Computed values

Formula	Space group	Case	Functional	Remark	Result
alpha-Sr₃(PO₄)₂	R-3m	-	r2SCAN meta-GGA	-	mass-specific isochoric heat capacity at 298 K 0.504 kJ/(kg K)
YAg₅Al₇	Imm2	-	r2SCAN meta-GGA	-	hyperbolic bandwidth 0.00 eV; average interband ε₂ between 800 and 2500 nm 39
RhAuSn₄	P4/mmm	-	r2SCAN meta-GGA	-	ratio of absorption cross-section to particle volume for a small sphere suspended in water at wavelengths of 400 to 700 nm 14 μm²/μm³; ratio of absorption cross-section to particle volume for a small sphere suspended in water at wavelengths of 700 to 1350 nm 5.0 μm²/μm³
SrGaF5	C2/c	-	r2SCAN meta-GGA	-	elastic constant C46 -13.3 GPa
Sr2NiZnGa2	Ibam	-	r2SCAN meta-GGA	-	ratio of absorption cross-section to particle volume for a small sphere suspended in water at wavelengths of 400 to 700 nm 25 μm²/μm³; ratio of absorption cross-section to particle volume for a small sphere suspended in water at wavelengths of 700 to 1350 nm 6.4 μm²/μm³
Zn5In2S8	I-4m2	-	r2SCAN meta-GGA	signs depend on the cell's orientation	r13 -3.30 pm/V; r51 -2.83 pm/V
Heusler NbRu₂Ga	-	-	DFT (PBEsol)	-	crystal density 10.54 g/cm3; average distance from each atom to its closest neighbor 2.653 Å; unit cell dimension a 6.127 Å; average Ga-site bond length (8 nearest neighbors) 2.653 Å
Sr₂Pd₆As₃	P-62m	-	r2SCAN meta-GGA	-	plasma frequency ωp 2.7 eV; r.m.s. band velocity at the Fermi level 0.49 ×10⁶ m/s; total density of states at EF (spin up + spin down) 0.22 per eV per atom; electron-phonon coupling strength 0.15; λtr 0.16; phonon energy at which the cumulative transport electron-phonon coupling reaches half its total 12 meV
Sr₂ScNbO₆	C2/m	-	r2SCAN meta-GGA	without LO-TO splitting	ω_max(Γ) 819 cm⁻¹
Rb₃AgCo₂Cl₈	P-3m1	-	r2SCAN+U+rVV10	-	Weiss temperature -28 K
KTl₂YCl₆	P2₁/c	-	r2SCAN + SOC	-	valence-band spin-splitting energy 0.00 meV; VB spin-splitting coefficient α 0.00 eV Å; conduction-band spin splitting 0.00 meV; linear spin-splitting coefficient of the conduction band 0.00 eV Å
Pb(111) on HfGeO4(001) (scheelite structure)	-	-	r2SCAN+rVV10	-	equilibrium interfacial distance d0 3.00 Å
Sc2Mg2PdPt2Zn	P-4m2	-	r2SCAN meta-GGA	-	density of states at the Fermi level 0.49 per eV per atom
orthorhombic lead chloride (100) with an orthorhombic Ca₃SiO(100) overlayer	-	-	r2SCAN+rVV10	-	ideal work of separation (W_sep) 1.23 J/m2; minimum interfacial distance 2.68 Å; interface dipole Δ -2.32 eV
LaPd₂Al₄Si	P4/nmm	-	r2SCAN meta-GGA	-	formation energy from the elements -0.8 eV/atom
KNaPaCl₆	P-31c	-	r2SCAN+rVV10	-	splitting between the top valence band and the next same-spin band 0.00 eV
Rb2Ge2Se5	C2/c	-	r2SCAN+rVV10	-	average Bader volume of Rb 29.3 Å³; average Bader volume of Ge 15.5 Å³; average Bader volume of Se 39.9 Å³
NpTi2O6	C2/m	-	r2SCAN+U	without scattering by spins	a-axis lattice thermal conductivity κ_lat at 300 K (r2SCAN+U, phonon BTE) 6.30 W/mK; r2SCAN+U phonon thermal conductivity in the b direction at 300 K from the Boltzmann transport equation 9.46 W/mK; phonon thermal conductivity in the c direction at 300 K from the BTE with r2SCAN+U force constants 6.55 W/mK; lattice thermal conductivity along the most conductive direction at 300 K (BTE, r2SCAN+U) 9.46 W/mK; r2SCAN+U BTE mean phonon thermal conductivity at 300 K neglecting phonon-isotope scattering 7.51 W/mK
SrCaO₂	P-3m1	ordered P-3m1 structure with 25% unlike-atom pairs	HSE06+BSE	-	lowest direct exciton binding energy 0.583 eV; RI at 589 nm (incl. excitons) 2.021
Ba₄BiAsO	I4mm	electrons as charge carriers	HSE06 + SOC	-	Seebeck coefficient (1e+18 cm⁻³ doping, 300 K) -337 uV/K; Seebeck coefficient (1e+19 cm⁻³ doping, 300 K) -156 uV/K; Seebeck coefficient (1e+20 cm⁻³ doping, 300 K) -50 uV/K
Rb4FeS4	P42/nmc	-	r2SCAN + SOC	-	m_orb(S) for M ∥ a -0.002 μB
Ga₃AlN₄	Pm	substitutional O on the N site, 1b lattice site, (x, y, z) = (0.87, 0.5, 0.16), growth limit where this defect forms most easily	r2SCAN with HSE06 band edges	-	formation energy with the Fermi level at midgap 0.35 eV
Ag₃SO₄F	P-43m	-1.2% equibiaxial strain in (001)	DD-RSH-CAM	-	calculated bandgap 4.5 eV
olivine FePO₄	Pnma	temp. 600 K	r2SCAN+U	-	frequency at 50% cumulative lattice thermal conductivity 70 cm⁻¹; frequency at 90% cumulative lattice thermal conductivity 193 cm⁻¹